formula	symmetry	case	theory	r2SCAN direction-averaged lattice thermal conductivity κL at room temperature [W/(m K)]	worst-direction phonon thermal conductivity kph at room temperature (Boltzmann transport, r2SCAN) [W/(m K)]	highest-to-lowest directional ratio of lattice thermal conductivity κl at room temperature obtained by solving the BTE with r2SCAN force constants	average phonon linewidth-to-frequency ratio at room temperature from the Boltzmann transport equation with r2SCAN [%]	r2SCAN BTE coherent share of κ_lat at room temperature [%]
MgGeP2	I-42d	temperature: 300	Boltzmann equation in r2SCAN	23.7	22.57	1.15	0.67	0.93
tetragonal PdPtS₂	#84	temperature: 300	Boltzmann equation in r2SCAN	23.7	23.35	1.05	0.24	0.45
AlB2N3	Imm2	temperature: 300	Boltzmann equation in r2SCAN	143.0	129.80	1.27	0.22	0.16